Computed values

At the DFT-r2SCAN level, Cu5Zn8 with Sn on 8 of 16 Zn sites (remark: it fails the test of stability) shows a volume change on forming from the elements of 0.678 %, a heat of formation of 0.0361 eV/atom and an energy above competing phases of 0.11 eV/atom.
At the DFT-r2SCAN level, PtAl with 1/12 of the Al sublattice occupied by Ga shows a volume change on forming from the elements of -7.62 %, a heat of formation of -1.08 eV/atom and an energy above competing phases of 0.00025 eV/atom.
At the DFT-r2SCAN level, NiAl3 with Co on 2 of 8 Ni sites and Sb on 7 of 24 Al sites (remark: it fails the test of stability) shows a volume change on forming from the elements of -10.20 %, a heat of formation of -0.1964 eV/atom and an energy above competing phases of 0.2757 eV/atom.
According to DFT-r2SCAN, CuSn with 2/10 of the Cu sublattice occupied by Ag has a volume change on forming from the elements of -2.92 %, a heat of formation of -0.0223 eV/atom and an energy above competing phases of 0.021 eV/atom.
According to DFT-r2SCAN, Pd2In with 6/16 of the Pd sublattice occupied by Au has a volume change on forming from the elements of -10.7 %, a heat of formation of -0.455 eV/atom and an energy above competing phases of -0.016 eV/atom.
According to DFT-r2SCAN, bulk Co3Sn2 has a volume change on forming from the elements of -12.1 %, a heat of formation of 13.95 kJ/mol and an energy above competing phases of 18.5 kJ/mol.
According to DFT-r2SCAN, Ni3Al4 with 5/24 of the Ni sublattice occupied by Zn (remark: it fails the test of stability) has a volume change on forming from the elements of -3.52 %, a heat of formation of -0.493 eV/atom and an energy above competing phases of 0.053 eV/atom.
At the DFT-r2SCAN level, Pd3Sn with 2/5 of the Sn sublattice occupied by Pb shows a volume change on forming from the elements of -11.28 %, a heat of formation of -0.4546 eV/atom and an energy above competing phases of 0.0009 eV/atom.
At the DFT-r2SCAN level, AgIn2 with 4/16 of the In sublattice occupied by Al shows a volume change on forming from the elements of -1.67 %, a heat of formation of 0.0126 eV/atom and an energy above competing phases of 0.051 eV/atom.
At the DFT-r2SCAN level, Ag9In4 with 3/16 of the In sublattice occupied by Zn shows a volume change on forming from the elements of -5.13 %, a heat of formation of -0.0509 eV/atom and an energy above competing phases of -0.0018 eV/atom.
According to DFT-r2SCAN, bulk Cu9Al4 has a volume change on forming from the elements of -3.79 %, a heat of formation of -289 kJ/mol and an energy above competing phases of -25 kJ/mol.
At the DFT-r2SCAN level, AuPb2 with 8/16 of the Pb sublattice occupied by Ga (remark: it fails the test of stability) shows a volume change on forming from the elements of -2.46 %, a heat of formation of -0.0558 eV/atom and an energy above competing phases of 0.0976 eV/atom.
According to DFT-r2SCAN, Ag3In:Fe,Al (7 Fe_Ag per 15 Ag sites, 1 Al_In per 5 In sites) (remark: it fails the test of stability) has a volume change on forming from the elements of -4.63 %, a heat of formation of 0.120 eV/atom and an energy above competing phases of 0.19 eV/atom.
At the DFT-r2SCAN level, Pd5Al with 10/20 of the Pd sublattice occupied by Ni (remark: it fails the test of stability) shows a volume change on forming from the elements of -2.98 %, a heat of formation of -0.3124 eV/atom and an energy above competing phases of 0.1159 eV/atom.
At the DFT-r2SCAN level, Ni3Ga shows a volume change on forming from the elements of -12.64 %, a heat of formation of -107.36 kJ/mol, an energy above competing phases of -15.00 kJ/mol, a Young's modulus of 237.500 GPa, a bulk modulus of 203.1 GPa and a shear modulus of 91.0 GPa.
According to DFT-r2SCAN, bulk Ni3Al has a volume change on forming from the elements of -7.63 %, a heat of formation of -163.6 kJ/mol, an energy above competing phases of -20.0 kJ/mol, a Young's modulus of 261 GPa, a bulk modulus of 202 GPa and a shear modulus of 102 GPa.